First-principles data

lutetium copper oxide (LuCuO2) (space group R-3m), electrons; r2SCAN+SOC; max. power factor/τ (T = 300 K) 11 ×10¹⁰ W/(m K² s); max. power factor/τ (T = 600 K) 35 ×10¹⁰ W/(m K² s); max. power factor/τ (T = 900 K) 61 ×10¹⁰ W/(m K² s)
cubic perovskite cesium tin bromide, electrons; r2SCAN+SOC (remark: The undoped crystal's own electrons and holes change the coefficient by 10 μV/K or more up to 10¹⁸ per cm³ at 600 K and up to 10¹⁹ at 900 K, and the second set's often at heavier doping and lower temperature too. Those values, of which some even have their sign reversed, hang on the gap, and on giving electrons and holes the same relaxation time. r2SCAN usually makes a gap too narrow. HSE06 gives these bands a gap of 0.34 eV); max. power factor/τ (T = 300 K) 4.5 ×10¹⁰ W/(m K² s); max. power factor/τ (T = 600 K) 19 ×10¹⁰ W/(m K² s); max. power factor/τ (T = 900 K) 43 ×10¹⁰ W/(m K² s)
strontium calcium telluride (SrCa3Te4) (space group Cmmm), electrons; HSE06+SOC; max. power factor/τ (T = 300 K) 10 ×10¹⁰ W/(m K² s); max. power factor/τ (T = 600 K) 28 ×10¹⁰ W/(m K² s); max. power factor/τ (T = 900 K) 50 ×10¹⁰ W/(m K² s)
Cu3SbSe4 (space group I-42m), holes; HSE06+SOC; max. power factor/τ (T = 300 K) 10 ×10¹⁰ W/(m K² s); max. power factor/τ (T = 600 K) 33 ×10¹⁰ W/(m K² s); max. power factor/τ (T = 900 K) 59 ×10¹⁰ W/(m K² s)
barium zinc chloride (BaZnCl4) (space group Pbcn), electrons; HSE06+SOC; maximum S²σ/τ at 300 K for abs(S) ≥ 100 μV/K 2.7 ×10¹⁰ W/(m K² s); maximum S²σ/τ at 600 K for abs(S) ≥ 100 μV/K 7.7 ×10¹⁰ W/(m K² s)
yttrium copper oxide (YCuO3) (space group Pbcm), electrons; r2SCAN+SOC (remark: The undoped crystal's own electrons and holes change the coefficient by 10 μV/K or more up to 10¹⁸ per cm³ at 900 K, and the second set's often at heavier doping and lower temperature too. Those values hang on the gap, and on giving electrons and holes the same relaxation time. r2SCAN usually makes a gap too narrow); max. power factor/τ (T = 300 K) 25 ×10¹⁰ W/(m K² s); max. power factor/τ (T = 600 K) 47 ×10¹⁰ W/(m K² s); max. power factor/τ (T = 900 K) 55 ×10¹⁰ W/(m K² s)
scandium oxide (Sc2O3) (space group R-3c), holes; r2SCAN+SOC (remark: The holes are so heavy that they may hop rather than move in bands, which the calculation assumes); max. power factor/τ (T = 300 K) 28 ×10¹⁰ W/(m K² s); max. power factor/τ (T = 600 K) 40 ×10¹⁰ W/(m K² s); max. power factor/τ (T = 900 K) 41 ×10¹⁰ W/(m K² s)
BaInAsO (space group Pmc21), holes; r2SCAN+SOC (remark: The undoped crystal's own electrons and holes change the coefficient by 10 μV/K or more up to 10¹⁸ per cm³ at 600 K and up to 10¹⁹ at 900 K, and the second set's often at heavier doping and lower temperature too. Those values hang on the gap, and on giving electrons and holes the same relaxation time. r2SCAN usually makes a gap too narrow. HSE06 gives these bands a gap of 1.08 eV); max. power factor/τ (T = 300 K) 9.4 ×10¹⁰ W/(m K² s); max. power factor/τ (T = 600 K) 22 ×10¹⁰ W/(m K² s); max. power factor/τ (T = 900 K) 35 ×10¹⁰ W/(m K² s)
defect chalcopyrite zinc aluminum selenide, electrons; HSE06+SOC; maximum S²σ/τ at 300 K for abs(S) ≥ 100 μV/K 1.9 ×10¹⁰ W/(m K² s); maximum S²σ/τ at 600 K for abs(S) ≥ 100 μV/K 5.6 ×10¹⁰ W/(m K² s)
AgAlP2Se6 (space group C2), electrons; r2SCAN+SOC; maximum S²σ/τ at 300 K for abs(S) ≥ 100 μV/K 2.4 ×10¹⁰ W/(m K² s)
strontium lutetium oxide (SrLu2O4) (space group Cmcm), electrons; HSE06+SOC; max. power factor/τ (T = 300 K) 3.8 ×10¹⁰ W/(m K² s); max. power factor/τ (T = 600 K) 11 ×10¹⁰ W/(m K² s); max. power factor/τ (T = 900 K) 19 ×10¹⁰ W/(m K² s)
Mg4P6N12S (space group I-43m), holes; r2SCAN+SOC (remark: The holes are so heavy that they may hop rather than move in bands, which the calculation assumes); max. power factor/τ (T = 300 K) 21 ×10¹⁰ W/(m K² s); max. power factor/τ (T = 600 K) 24 ×10¹⁰ W/(m K² s); max. power factor/τ (T = 900 K) 25 ×10¹⁰ W/(m K² s)
Sr2P2TeO9 (space group P-1), holes; r2SCAN+SOC (remark: The holes are so heavy that they may hop rather than move in bands, which the calculation assumes); max. power factor/τ (T = 300 K) 6.0 ×10¹⁰ W/(m K² s); max. power factor/τ (T = 600 K) 6.1 ×10¹⁰ W/(m K² s); max. power factor/τ (T = 900 K) 6.2 ×10¹⁰ W/(m K² s)
cadmium zinc oxide (CdZnO2) (space group Pna21), holes; HSE06+SOC; maximum S²σ/τ at 300 K for abs(S) ≥ 100 μV/K 12 ×10¹⁰ W/(m K² s)
CdZn2Te3 (space group Cc), holes; HSE06+SOC; max. power factor/τ (T = 300 K) 5.8 ×10¹⁰ W/(m K² s); max. power factor/τ (T = 600 K) 16 ×10¹⁰ W/(m K² s); max. power factor/τ (T = 900 K) 29 ×10¹⁰ W/(m K² s)
SrLa2S2F4 (space group I4/mmm), electrons; HSE06+SOC; max. power factor/τ (T = 300 K) 4.6 ×10¹⁰ W/(m K² s); max. power factor/τ (T = 600 K) 11 ×10¹⁰ W/(m K² s); max. power factor/τ (T = 900 K) 17 ×10¹⁰ W/(m K² s)